Computed values

Formula & Space group & Method & Unit cell volume (20 atoms) [Å³] \\
\hline
Ta2Nb2MoP5 & P-6m2 & PET-OMat-S (machine-learned potential) & 314.8 \\